With r2SCAN, we obtain for SnNbTiC in P6̄m2, No. 187 a unit cell volume (8 atoms) of 122.2 Å³.

Calculations on Ti₃O₄ in I4/mmm, No. 139 with N12 yield a unit cell volume (14 atoms) of 135.2 Å³.